AgZn2GaTe4 [I-42m] by HSE06 + SOC => 900 K conductivity-to-relaxation-time ratio (undoped) 0.00034 ×10¹⁸ per Ω m s
magnesium indium tin arsenide MgIn2SnAs4 [I-42m] by HSE06 + SOC => intrinsic a-axis conductivity normalised by the relaxation time τ at 600 K 0.00085 ×10¹⁸ per Ω m s, intrinsic a-axis conductivity normalised by the relaxation time τ at 900 K 0.025 ×10¹⁸ per Ω m s, intrinsic σ/τ along c at 600 K 0.00081 ×10¹⁸ per Ω m s, intrinsic σ/τ along c at 900 K 0.024 ×10¹⁸ per Ω m s
YCo2GeP [I4mm] by r2SCAN meta-GGA => Vzz at the Ge nucleus 9.12 ×10²¹ V/m², asymmetry parameter of the electric field gradient at Ge 0.00, Ge NQCC (absolute value) 43.2 MHz, maximum germanium nuclear quadrupole resonance (NQR) frequency 7.21 MHz, Vzz at the P nucleus 4.88 ×10²¹ V/m², asymmetry parameter of the electric field gradient at P 0.00
Hg2Zn3S2Te3 [R3m], +4.5% shear strain between [1-100] and [11-20] by r2SCAN meta-GGA => lowest Γ-point phonon frequency excluding acoustic modes (imaginary reported as negative) 17.11 cm^-1